{"formula": "tetragonal LaOF(001) on a fcc Rh(100) substrate", "xc": "r2SCAN+rVV10", "remark": "this method missed its lab check", "static relative permittivity of the film normal to the interface": 10.7}